First-principles data

EuRhAl<sub>4</sub>Si<sub>2</sub> (P4/mmm) by DFT (r2SCAN) -> average interband dielectric loss factor ε″ over the 800–2500 nm band 31
Rh<sub>2</sub>CuInB (P4/mmm) by DFT (r2SCAN) -> average interband dielectric loss factor ε″ over the 800–2500 nm band 15
Ti<sub>2</sub>Pd<sub>3</sub>Zn (P4mm) by DFT (r2SCAN) -> average interband dielectric loss factor ε″ over the 800–2500 nm band 26
Sc<sub>8</sub>C<sub>3</sub>NS<sub>3</sub> (R-3m) by DFT (r2SCAN) -> average interband dielectric loss factor ε″ over the 800–2500 nm band 8.2
Sr<sub>2</sub>Pd<sub>3</sub>SnAs<sub>4</sub> (P-4m2) by DFT (r2SCAN) -> average interband dielectric loss factor ε″ over the 800–2500 nm band 32